Within r2SCAN+rVV10 with dielectric-dependent hybrid r2SCAN band edges, ZnTe(100) [F-43m] with an InGaSb₂(001) [P-4m2] [zincblende (100)] overlayer, fit 2 (remark: not checked against measurements) is found to have a valence offset (film less substrate) of 0.70 eV and a conduction offset (film less substrate) of -1.55 eV.
BaTiO₃(100) [P4mm] with a LaSeF(10-10) [P6₃/mmc] overlayer was studied in r2SCAN+rVV10 with HSE06 band edges, where its valence offset (film less substrate) equals 1.45 eV and its conduction offset (film less substrate) equals 0.618 eV.
Within r2SCAN+rVV10 with HSE06 band edges, BaNiF₆(10-10) [R-3m] with a Sc₂O₃(100) [Ia-3] overlayer is found to have a valence offset (film less substrate) of 2.10 eV and a conduction offset (film less substrate) of 3.81 eV.
Zn₂V₂O₇(021) [C2/m] with a La₂Hf₂O₇(110) [Fd-3m] overlayer was studied in r2SCAN+rVV10 with HSE06 band edges, where its valence offset (film less substrate) equals 1.12 eV and its conduction offset (film less substrate) equals 3.57 eV.
Pnma BeAl2O4(010) on Fm-3m NaI(100) was studied in r2SCAN+rVV10 with HSE06 band edges, where its valence offset (film less substrate) equals -2.58 eV and its conduction offset (film less substrate) equals 1.36 eV.
I-42d AgInS2(110) on F-43m ThNiSn(110) was studied in r2SCAN+rVV10 with HSE06 band edges, where its valence offset (film less substrate) equals -0.956 eV and its conduction offset (film less substrate) equals 0.265 eV.
SrO(100) [Fm-3m] with a CaZnF₄(001) [I4₁/a] overlayer was studied in r2SCAN+rVV10 with HSE06 band edges, where its valence offset (film less substrate) equals -3.19 eV and its conduction offset (film less substrate) equals -0.138 eV.
Cmcm Ta3N5(110) on P63mc ZnO(11-20) was studied in r2SCAN+rVV10 with HSE06 band edges, where its valence offset (film less substrate) equals 1.18 eV and its conduction offset (film less substrate) equals 0.889 eV.
Within r2SCAN+rVV10 with HSE06 band edges, LiCl(100) [Fm-3m] with a Cs₂TeCl₆(100) [Fm-3m] overlayer is found to have a valence offset (film less substrate) of 1.84 eV and a conduction offset (film less substrate) of -2.87 eV.
YPtSb(110) [F-43m] with an In₄Te₃(010) [Pnnm] overlayer was studied in r2SCAN+rVV10 with HSE06 band edges, where its valence offset (film less substrate) equals -0.727 eV and its conduction offset (film less substrate) equals -0.903 eV.
Within r2SCAN+rVV10 with HSE06 band edges, Fm-3m LiCl(100) on Pm-3m BaSnO3(100) is found to have a valence offset (film less substrate) of -0.269 eV and a conduction offset (film less substrate) of 5.04 eV.
Within r2SCAN+rVV10 with HSE06 band edges, CaIn₂P₂(10-10) [P6₃/mmc] with a SrF₂(110) [Fm-3m] overlayer, fit 2 is found to have a valence offset (film less substrate) of -6.84 eV and a conduction offset (film less substrate) of 1.09 eV.
I-42d ZnGeAs2(100) on I-42d ZnGeP2(100), fit 3 was studied in HSE06 (remark: not checked against measurements), where its valence offset (film less substrate) equals 0.45 eV and its conduction offset (film less substrate) equals -0.37 eV.
Within r2SCAN+rVV10 with HSE06 band edges, AlInAs₂(100) [P-4m2] [zincblende (110)] with an InAs(110) [F-43m] overlayer, fit 3 (remark: this method missed its lab check) is found to have a valence offset (film less substrate) of 0.21 eV and a conduction offset (film less substrate) of -0.89 eV.
CuSbS₂(001) [Pnma] with a Ba₂ZnO₃(001) [C2/c] overlayer was studied in r2SCAN+rVV10 with HSE06 band edges, where its valence offset (film less substrate) equals -1.58 eV and its conduction offset (film less substrate) equals 1.25 eV.
InGaSb₂(100) [P-4m2] [zincblende (110)] with an AgAlTe₂(101) [I-42d] overlayer was studied in r2SCAN+rVV10 with HSE06 band edges, where its valence offset (film less substrate) equals -0.78 eV and its conduction offset (film less substrate) equals 1.07 eV.
Within r2SCAN+rVV10 with HSE06 band edges, ZnAl₂Te₄(100) [I-4] with a GaSb(100) [F-43m] overlayer is found to have a valence offset (film less substrate) of 0.90 eV and a conduction offset (film less substrate) of -0.68 eV.
Within r2SCAN+rVV10 with HSE06 band edges, InGaSb₂(001) [P-4m2] [zincblende (100)] with a MnO(100) [Fm-3m] overlayer is found to have a valence offset (film less substrate) of -1.91 eV and a conduction offset (film less substrate) of 0.98 eV.
Within r2SCAN+rVV10 with HSE06 band edges, Cmc21 SrBi2Ta2O9(110) on P63mc BeO(10-10) is found to have a valence offset (film less substrate) of 0.83 eV and a conduction offset (film less substrate) of -5.02 eV.
Within r2SCAN+rVV10 with HSE06 band edges, Cr₂O₃(0001) [R-3c] with a CdS(0001)A [P6₃mc] overlayer is found to have a valence offset (film less substrate) of 0.76 eV and a conduction offset (film less substrate) of -1.60 eV.
Within r2SCAN+rVV10 with HSE06 band edges, NaLuS₂(0001) [R-3m] with an Y₂Si₂O₇(110) [C2/m] overlayer is found to have a valence offset (film less substrate) of -2.02 eV and a conduction offset (film less substrate) of 1.35 eV.
ZnSe(110) [F-43m] with a ZnCN₂(110) [I-42d] overlayer was studied in r2SCAN+rVV10 with HSE06 band edges, where its valence offset (film less substrate) equals -1.03 eV and its conduction offset (film less substrate) equals 1.55 eV.
Within r2SCAN+rVV10 with HSE06 band edges, Ga₂O₃(0001) [R-3c] with a ZnTe(111)B [F-43m] overlayer is found to have a valence offset (film less substrate) of 2.26 eV and a conduction offset (film less substrate) of -0.338 eV.
Within r2SCAN+rVV10 with HSE06 band edges, I-42d CuBSe2(101) on P21/m ZrS3(001) is found to have a valence offset (film less substrate) of 1.48 eV and a conduction offset (film less substrate) of 1.86 eV.
Within r2SCAN+rVV10 with dielectric-dependent hybrid r2SCAN band edges, Si₃Ge(112) [P-4m2] [diamond structure (110)] with a CuInS₂(110) [I-42d] overlayer (remark: not checked against measurements) is found to have a valence offset (film less substrate) of -0.67 eV and a conduction offset (film less substrate) of -0.31 eV.
CuInSe₂(101) [I-42d] with a Mg₂Ge(110) [Fm-3m] overlayer was studied in r2SCAN+rVV10 with HSE06 band edges, where its valence offset (film less substrate) equals 0.807 eV and its conduction offset (film less substrate) equals 0.486 eV.
GaSb(110) [F-43m] with an AlInAs₂(100) [P-4m2] [zincblende (110)] overlayer was studied in r2SCAN+rVV10 with dielectric-dependent hybrid r2SCAN band edges (remark: not checked against measurements), where its valence offset (film less substrate) equals -0.98 eV and its conduction offset (film less substrate) equals 0.04 eV.
MgO(100) [Fm-3m] with an Ar(100) [Fm-3m] overlayer was studied in r2SCAN+rVV10 with HSE06 band edges, where its valence offset (film less substrate) equals -4.92 eV and its conduction offset (film less substrate) equals -1.20 eV.
Within r2SCAN+rVV10 with HSE06 band edges, CdZnTe₂(001) [P-4m2] [zincblende (100)] with a PbClF(001) [P4/nmm] overlayer is found to have a valence offset (film less substrate) of -3.45 eV.
NaF(100) [Fm-3m] with a TlInS₂(0001) [P6₃/mmc] overlayer was studied in r2SCAN+rVV10 with HSE06 band edges, where its valence offset (film less substrate) equals 4.13 eV and its conduction offset (film less substrate) equals -3.93 eV.
Within r2SCAN+rVV10 with HSE06 band edges, Pnnm RuAs2(101) on F-43m ErNiSb(100) (remark: 4f levels left out) is found to have a valence offset (film less substrate) of -0.24 eV and a conduction offset (film less substrate) of 0.36 eV.
Cr₂O₃(01-12) [R-3c] with a Ta₃N₅(110) [Cmcm] overlayer was studied in r2SCAN+rVV10 with HSE06 band edges, where its valence offset (film less substrate) equals 1.05 eV and its conduction offset (film less substrate) equals -1.26 eV.